DFT results

## tetragonal Ag4GeNi4 (I4/mmm)
MACE-MPA-0 (machine-learned potential) results
unit cell volume: 262.1 Å³
number of atoms in the cell: 18

## WMoS4 (Pm)
PBE+D3(BJ) results
unit cell volume: 210.9 Å³
number of atoms in the cell: 12

## tetragonal CHf3N3Si (P4mm)
r2SCAN results
unit cell volume: 91.95 Å³
number of formula units Z: 1

## monoclinic C3Ge3Mo2V4 (C2/c)
r2SCAN results
unit cell volume (48 atoms): 587.0 Å³
volume per atom: 12.23 Å³

## triclinic Cs2SnTe3 (P-1)
r2SCAN results
unit cell volume (12 atoms): 592.6 Å³

## orthorhombic Ag2AlGaSe8Zn4 (Amm2)
HSE06 results
unit cell volume: 767.3 Å³
number of formula units Z: 2

## hexagonal CGaMo2 (P-6m2)
TPSS results
unit cell volume: 52.19 Å³
number of atoms in the cell: 4

## monoclinic CoFeNiPd (P2/m)
PBEsol results
unit cell volume (Z = 1): 47.46 Å³

## orthorhombic Nb2P3Ta (Imm2)
PET-OMat-S (machine-learned potential) results
unit cell volume: 385.9 Å³
number of formula units Z: 4
volume per atom: 16.08 Å³

## triclinic Ag2CrF8 (P-1)
r2SCAN results
unit cell volume (11 atoms): 139.7 Å³
volume per atom: 12.70 Å³

## rock-salt ClK (Fm-3m)
PBE results
unit cell volume (Z = 4): 259.6 Å³

## Ba2CoO4 (Cmcm)
r2SCAN results
unit cell volume: 513.0 Å³
number of atoms in the cell: 28

## tetragonal BGaN2 (P-4m2)
HSE06 results
unit cell volume (Z = 1): 33.35 Å³

## monoclinic In2NiTe4 (C2)
PBEsol results
unit cell volume (Z = 2): 422.8 Å³

## rhombohedral Ca3Se7Sn4 (R3)
r2SCAN+rVV10 results
unit cell volume (hexagonal axes, 42 atoms): 1123 Å³

## tetragonal Fr2KNbTe4 (I-42m)
r2SCAN+rVV10 results
unit cell volume (Z = 2): 723.8 Å³

## trigonal FeK2O4 (P-3m1)
r2SCAN+U results
unit cell volume (14 atoms): 239.3 Å³

## Y2CuAgC (P4/mmm)
HSE06 results
unit cell volume: 95.49 Å³
number of atoms in the cell: 5

## monoclinic Al3Ga3Ti8 (C2/m)
PBEsol results
unit cell volume: 434.6 Å³
number of atoms in the cell: 28
volume per atom: 15.52 Å³

## orthorhombic AlGaMn4 (Cmmm)
PET-OMat-S (machine-learned potential) results
unit cell volume: 139.3 Å³
number of formula units Z: 2

## monoclinic Na3Ni2O6Sb (C2/m)
r2SCAN+U results
unit cell volume: 259.7 Å³
number of atoms in the cell: 24
volume per atom: 10.82 Å³

## orthorhombic Al2Na2Po3Te (Fmm2)
PET-MAD-S 1.6 (machine-learned potential) results
unit cell volume: 1004 Å³
number of formula units Z: 4
volume per atom: 31.38 Å³

## CaCuZn (Imma)
N12 results
unit cell volume (Z = 4): 221.7 Å³
volume per atom: 18.47 Å³

## orthorhombic AlAsO4 (Cmcm)
HSE06 results
unit cell volume (24 atoms): 253.3 Å³
volume per atom: 10.55 Å³